Computed values

Compound; Symmetry; Case; Method; Frequency at 50% cumulative lattice thermal conductivity for 100 nm grains [cm⁻¹]; Frequency at 90% cumulative lattice thermal conductivity for 100 nm grains [cm⁻¹]
farringtonite Mg3(PO4)2; P21/c; at 600 K; DFT-r2SCAN; 95; 235
monoclinic BaAgScTe3; P21/m; for T = 300 K; r²SCAN+rVV10; 37; 109
tetragonal Cr2TiO4; I41/amd; for T = 300 K; r²SCAN+U; 106; 312